Simulation summary

Ni3Co2Fe2 [Cmmm, No. 65]
functional: r2SCAN+rVV10
calculated band gap: 0.0 eV